Calculated properties

| formula | symmetry | case | method | remark | result |
|---|---|---|---|---|---|
| Si3GeS4Se4 | P1 | - | r2SCAN | doubtful | harmonic average of the effective mass of holes over crystal directions 1.002 m_e |
| Ge2 O3 Zn1 | P2₁/m, #11 | lattice parameters set to Sn₂ZnO₃ values | LAK | - | harmonic average of the effective mass of holes over crystal directions 2.656 m_e |
| SrAl2ZrO6 | R32 | - | optB88-vdW | doubtful | harmonic average of the effective mass of holes over crystal directions 2.005 m_e |
| Hg1 Pb1 S2 | P4̄m2, #115 | - | AK13 | - | harmonic average of the effective mass of holes over crystal directions 1.038 m_e |
| Ir1 Li1 Si1 Zr1 | F4̄3m, #216 | - | TPSS | - | harmonic average of the effective mass of holes over crystal directions 0.676 m_e |
| Ga2 Po1 Se4 | I4/m, #87 | - | PBEsol | - | harmonic average of the effective mass of holes over crystal directions 0.679 m_e; VRH shear modulus G 20.00 GPa; Young's modulus E in the Hill approximation 45.98 GPa; C11 48.91 GPa; C12 -5.04 GPa |
| ordered Cs₀.₅Rb₀.₅LaO₂ | P6̄m2, #187 | - | r2SCAN | - | harmonic average of the effective mass of holes over crystal directions 1.642 m_e |
| Fe1 Li1 O6 Ti2 | R3, #146 | - | r2SCAN | not the ground state | harmonic average of the effective mass of holes over crystal directions 2.035 m_e; largest single-site spin moment (m_max) 4.017 μB |
| S | P3₂21, #154 | at 1.5 GPa | OFR2 | - | harmonic average of the effective mass of holes over crystal directions 1.518 m_e |
| ordered Ba₀.₈Sr₀.₂O | I4/m, #87 | - | r2SCAN | - | harmonic average of the effective mass of holes over crystal directions 0.998 m_e |
| Cs2 Pb1 S4 Th1 | P2/m, #10 | - | MS0 | doubtful | harmonic average of the effective mass of holes over crystal directions 0.602 m_e |
| ordered GaP₀.₆As₀.₄ | C2, #5 | -3% equibiaxial strain in (010), other strain components zero | r2SCAN | - | harmonic average of the effective mass of holes over crystal directions 0.209 m_e; E_strained − E_unstrained 24.07 meV atom⁻¹; average in-plane stress (σ_xx + σ_yy)/2 (tensile > 0) -6.394 GPa |